* Nb6CoRu5 (C2/m, monoclinic): r²SCAN + spin-orbit coupling spin contribution to the magnetization 0.11 T
* Hf2CoB2 (Cmmm, orthorhombic): r²SCAN + spin-orbit coupling spin contribution to the magnetization 0.23 T
* C14 Laves phase NbFe2 (P63/mmc): r²SCAN + spin-orbit coupling spin contribution to the magnetization 1.26 T
* TaNi9In2 (P4/mmm): r²SCAN + spin-orbit coupling spin contribution to the magnetization 0.06 T
* CaZrNi10 (Pmmm, orthorhombic): r²SCAN + spin-orbit coupling spin contribution to the magnetization 0.28 T
* Ti5FeIr6 (Immm): r²SCAN + spin-orbit coupling spin contribution to the magnetization 0.13 T
* Cu3CrS4 (I-42m, tetragonal): r²SCAN + spin-orbit coupling spin contribution to the magnetization 0.08 T
* CoCrN2 (I-42d, tetragonal): r²SCAN + spin-orbit coupling spin contribution to the magnetization 0.28 T